Simulation summary

[r2SCAN meta-GGA] Zr4SnC2Se in P-6m2: elastic stiffness constant C11 = 257 GPa, elastic stiffness constant C12 = 76.8 GPa, elastic stiffness constant C13 = 88.2 GPa, elastic stiffness constant C33 = 274 GPa, elastic stiffness constant C44 = 106 GPa
[r2SCAN meta-GGA] RuIrO4 in Cmmm: elastic stiffness constant C44 = 109 GPa, elastic stiffness constant C55 = 127 GPa, elastic stiffness constant C66 = 28.5 GPa
[r2SCAN+rVV10] Cs5GeP3 in Pnma: elastic stiffness constant C44 = 7.1 GPa, elastic stiffness constant C55 = 6.8 GPa, elastic stiffness constant C66 = 9.5 GPa
[r2SCAN+rVV10] LaPdSb in P63mc: elastic stiffness constant C11 = 162 GPa, elastic stiffness constant C12 = 97.4 GPa, elastic stiffness constant C13 = 51.3 GPa, elastic stiffness constant C33 = 98.8 GPa, elastic stiffness constant C44 = 40.1 GPa
[r2SCAN+rVV10] Ba2ZrSe2S2 in I4/mmm: elastic stiffness constant C11 = 127 GPa, elastic stiffness constant C12 = 30.6 GPa, elastic stiffness constant C13 = 27.2 GPa, elastic stiffness constant C33 = 106 GPa, elastic stiffness constant C44 = 20.1 GPa, elastic stiffness constant C66 = 30.8 GPa
[r2SCAN+U and HSE06] BaMnF5 in P212121: elastic stiffness constant C44 = 26.4 GPa, elastic stiffness constant C55 = 15.9 GPa, elastic stiffness constant C66 = 35.6 GPa
[r2SCAN meta-GGA] monoclinic Bi4Ti3O12: elastic stiffness constant C44 = 41.8 GPa, elastic stiffness constant C55 = 59.9 GPa, elastic stiffness constant C66 = 68.9 GPa, elastic stiffness constant C15 = -12.7 GPa, elastic stiffness constant C25 = 6.0 GPa, elastic stiffness constant C35 = -0.8 GPa
[r2SCAN meta-GGA] YCo2B2 in I4/mmm: elastic stiffness constant C11 = 359 GPa, elastic stiffness constant C12 = 99.3 GPa, elastic stiffness constant C13 = 77.8 GPa, elastic stiffness constant C33 = 213 GPa, elastic stiffness constant C44 = 101 GPa, elastic stiffness constant C66 = 162 GPa
[r2SCAN meta-GGA] MgTi3Rh4 in R-3m (remark: elastically unstable): elastic stiffness constant C11 = 240 GPa, elastic stiffness constant C12 = 161 GPa, elastic stiffness constant C13 = 127 GPa, elastic stiffness constant C33 = 271 GPa, elastic stiffness constant C44 = 4.4 GPa, elastic stiffness constant C14 = -38.9 GPa
[r2SCAN+rVV10] RbK2InBr4 in P2/m: elastic stiffness constant C11 = 27.7 GPa, elastic stiffness constant C12 = 10.1 GPa, elastic stiffness constant C13 = 15.9 GPa, elastic stiffness constant C22 = 27.9 GPa, elastic stiffness constant C23 = 15.8 GPa, elastic stiffness constant C33 = 23.9 GPa
[r2SCAN meta-GGA] Li2PdSb in F-43m: elastic stiffness constant C11 = 89.4 GPa, elastic stiffness constant C12 = 65.1 GPa, elastic stiffness constant C44 = 58.7 GPa
[r2SCAN+rVV10] BaPdZrTe3 in P21/m: elastic stiffness constant C46 = 0.7 GPa